DFT results

Crystal & Space group & System & Theory & Remark & Result & measured \\
\hline
CdI2-type magnesium iodide & - & - & BEEF-vdW, with its ensemble's spread & - & energy of formation -1.07 eV per atom & formation enthalpy -86 kcal/mol, or -1.24 eV/atom (298 K) \\
Fe$_3$Co & Cmme & - & r²SCAN & - & mean Bader basin volume (Fe) 11.6 Å³; mean Bader basin volume (Co) 11.5 Å³ & - \\
CoPt$_5$ & P4/mmm & - & MACE-MPA-0 (machine-learned potential) & - & shear modulus (Hill average) 72.14 GPa; Young's modulus (Hill average) 197.8 GPa; elastic constant C11 401.0 GPa; elastic constant C12 160.4 GPa; elastic constant C13 216.2 GPa; elastic constant C33 315.9 GPa & - \\
LiLaOTe & P4/nmm & - & r²SCAN & - & field gradient Vzz (Li) -0.039 ×10²¹ V/m²; field gradient's asymmetry (Li) 0.00; quadrupole coupling size (Li) 0.038 MHz; highest NQR line (Li) 0.019 MHz; field gradient Vzz (La) 12.3 ×10²¹ V/m²; field gradient's asymmetry (La) 0.00 & - \\
CeCo2Ge2 & I4/mmm & (103) surface plane, Co termination above Ge & r²SCAN & - & tensile surface stress averaged over directions 0.8 N/m & - \\
Ti$_2$Nb$_4$Ge$_5$ & Ibam & - & r²SCAN & - & states at the Fermi level per eV per atom of its element (Ti 3d) 0.63; states at the Fermi level per eV per atom of its element (Nb 4d) 0.76; states at the Fermi level per eV per atom of its element (Ge 4s) 0.011; states at the Fermi level per eV per atom of its element (Ge 4p) 0.083 & - \\
AgScPt2Ga2 & P-3m1 & - & r²SCAN & - & volume 16.5 Å³ per atom & - \\
Gd$_3$Si$_5$ deposited on Si (100), with segregated W & - & - & r²SCAN & - & interface energy 1.29 J/m² & - \\
SnWO$_5$ & C2 & - & MS2 & - & calculated band gap 2.50 eV & - \\
LiAg6Cd & P4/mmm & - & r²SCAN & - & density 9.22 g/cm³; energy above competing phases 7 meV/atom; cohesive energy 2.56 eV/atom; states at Fermi level 0.29 per eV per atom & - \\
NbMn & Pm$\bar{3}$m & - & PBEsol+DMFT & - & largest lasting moment of a d shell in the paramagnet 0.133 μB; largest instantaneous moment of a d shell 1.851 μB; mass enhancement of the quasiparticles 1.257 & - \\
HfMo$_2$SnS$_8$ & P2/m & at 4 GPa & rev-vdW-DF2 & - & calculated band gap 0.00 eV & - \\
kesterite-type copper zinc germanium sulfide & - & germanium vacancy & r2SCAN with HSE06 band edges & further charges may be stable & transition level above valence band (+2/+1) 0.26 eV; transition level below conduction band (+2/+1) 1.65 eV & - \\
W$_3$Se$_4$S$_2$ & P$\bar{6}$m2 & nitrogen incorporated on the sulfur sublattice, in the growth that favours it most & r2SCAN+rVV10 with HSE06 band edges & The perfect crystal gains by a distortion that a defect or a carrier set off in another calculation, so it is probably unstable at 0 K, and these numbers are for the undistorted form & formation energy with Fermi level in mid gap 1.20 eV & - \\
YAgSn & P63mc & (10-12) surface, ending in Ag over Sn and 2 Y & r²SCAN & - & work function 3.78 eV & - \\
YCuO$_3$ & R$\bar{3}$c & +1.6% biaxial strain in the (0001) plane & r²SCAN & - & volume 10.8 Å³ per atom & - \\